Simulation summary

We ran r²SCAN+rVV10 shifted to the HSE06 gap on C4H6N4O in P21/c and found that its refractive index at 22° from [001] at a wavelength of 589 nm is 1.52, its refractive index for 589 nm light polarised at an angle of 45° to the a-axis is 1.96 and its RI at 589 nm (along b) is 2.11.
When Ra3ZnGe2O8 in P-3m1 is calculated with r²SCAN shifted to the HSE06 gap, the refractive index perpendicular to the c axis at 589 nm is 1.89 and the c-axis refractive index at 589 nm is 1.93.
We ran r²SCAN+rVV10 shifted to the HSE06 gap on Hg2IrBr8 in C2/m and found that its refractive index for 589 nm light polarised at an angle of 26° to the a-axis is 1.49, its RI at 589 nm (along b) is 2.07 and its refractive index at 25° from [001] at a wavelength of 589 nm is 2.34.
When LuBiO3 in R-3 is calculated with r²SCAN shifted to the HSE06 gap, the refractive index perpendicular to the c axis at 589 nm is 2.32 and the c-axis refractive index at 589 nm is 2.29.
When Sr3BiO3Cl3 in Pnma is calculated with r²SCAN shifted to the HSE06 gap, the a-axis refractive index at 589 nm is 1.87, the RI at 589 nm (along b) is 1.86 and the c-axis refractive index at 589 nm is 1.84.
When LiCeBr5 in C2/c is calculated with r²SCAN+rVV10 shifted to the HSE06 gap, the refractive index for 589 nm light polarised at an angle of 55° to the a-axis is 2.19, the RI at 589 nm (along b) is 2.27 and the refractive index at 28° from [001] at a wavelength of 589 nm is 2.31.
We ran r²SCAN shifted to the HSE06 gap on Ba2PbB6O12 in R-3 and found that its refractive index perpendicular to the c axis at 589 nm is 1.76 and its c-axis refractive index at 589 nm is 1.68.
When AgScS2 in P3m1 is calculated with r²SCAN shifted to the HSE06 gap, the refractive index perpendicular to the c axis at 589 nm is 2.77 and the c-axis refractive index at 589 nm is 2.89.
We ran r²SCAN shifted to the HSE06 gap on CuAu2F12 in C2/c and found that its refractive index for 589 nm light polarised at an angle of 31° to the a-axis is 1.89, its RI at 589 nm (along b) is 1.90 and its refractive index at 56° from [001] at a wavelength of 589 nm is 1.98.
We ran r²SCAN+rVV10 shifted to the HSE06 gap on Li2PbCeBr8 in P-1 and found that its refractive index at 589 nm for light polarized at 25° to b is 2.14, its refractive index for 589 nm light polarised at an angle of 22° to the a-axis is 2.40 and its refractive index at 6° from [001] at a wavelength of 589 nm is 2.66.
We ran r²SCAN shifted to the HSE06 gap on ErBiW2O9 in Pnma and found that its a-axis refractive index at 589 nm is 2.18, its RI at 589 nm (along b) is 2.29 and its c-axis refractive index at 589 nm is 2.22.
We ran r²SCAN shifted to the HSE06 gap on MgNbVO6 in P42nm and found that its refractive index perpendicular to the c axis at 589 nm is 2.81 and its c-axis refractive index at 589 nm is 2.84.
We ran r²SCAN+U shifted to the HSE06 gap on LiNiOF2 in P21/c and found that its refractive index at 44° from [001] at a wavelength of 589 nm is 1.58, its refractive index for 589 nm light polarised at an angle of 14° to the a-axis is 1.68 and its RI at 589 nm (along b) is 1.69.
When PbMnBr6 in P-31m is calculated with r²SCAN+U+rVV10 shifted to the HSE06 gap, the refractive index perpendicular to the c axis at 589 nm is 1.55 and the c-axis refractive index at 589 nm is 1.94.
We ran r²SCAN+rVV10 shifted to the HSE06 gap on KICl2 in P21/c and found that its refractive index for 589 nm light polarised at an angle of 39° to the a-axis is 1.91, its RI at 589 nm (along b) is 1.99 and its refractive index at 22° from [001] at a wavelength of 589 nm is 2.06.
When Li5AuO4 in C2/m is calculated with r²SCAN shifted to the HSE06 gap, the refractive index for 589 nm light polarised at an angle of 39° to the a-axis is 1.72, the RI at 589 nm (along b) is 2.04 and the refractive index at 51° from [001] at a wavelength of 589 nm is 2.09.